{"compound": "TeOF2", "space_group": "P41", "method": "DFT-HSE06", "theoretical least direct gap [eV]": 5.96}